DFT results

crystal; symmetry; functional; result
Ba2PbCl6; P31c; r2SCAN+rVV10; "unit cell volume 509.2 Å³; number of formula units Z 2"
glaserite-type V2LuK3O8; -; DFT-HSE06; unit cell volume (14 atoms) 227.2 Å³
Fe9Y2Lu; R-3m; SevenNet-0 (machine-learned potential); "unit cell volume (hexagonal axes) 543.1 Å³; number of atoms in the cell 36"
LaYP2; R-3m; r2SCAN+rVV10; unit cell volume (hexagonal axes, Z = 3) 301.7 Å³
NaAu(CN3S2)2·3H2O; P-1; r2SCAN+rVV10; "unit cell volume 601.7 Å³; number of atoms in the cell 46"
HgCa2Se3; Cc; r2SCAN+rVV10; "unit cell volume 787.9 Å³; number of atoms in the cell 24"
Ni6Rh5Co3Pt2; Fmm2; SevenNet-0 (machine-learned potential); "unit cell volume (64 atoms) 811.1 Å³; volume per atom 12.67 Å³"
Zr4SrBa3O12; Im-3m; SevenNet-0+D3(BJ) (machine-learned potential); "unit cell volume 600.2 Å³; number of formula units Z 2"
AlGaInSb3; Imm2; PET-OMAD-S (machine-learned potential); "unit cell volume 367.9 Å³; number of formula units Z 2; volume per atom 30.66 Å³"
Mg; Im-3m; r2SCAN+D3(BJ); "unit cell volume (2 atoms) 44.00 Å³; volume per atom 22.00 Å³"
Li2RaPbSe4; I-42m; rVV10; unit cell volume (Z = 2) 472.1 Å³
AlIn3Ho5; P63/mcm; DFT-PBEsol; "unit cell volume 457.0 Å³; number of atoms in the cell 18"
Sb2AsS2; C2/m; r2SCAN+D4; "unit cell volume 493.8 Å³; number of formula units Z 4; volume per atom 24.69 Å³"
C15 Zn2Hf; Fd-3m; DFT-PBEsol; unit cell volume (24 atoms) 378.2 Å³
Sc4PAsBi2; P2/m; DFT-HSE06; "unit cell volume 183.5 Å³; number of formula units Z 1"
Ga2PAs; R-3m; DFT-r2SCAN; "unit cell volume (hexagonal axes) 521.2 Å³; number of formula units Z 6"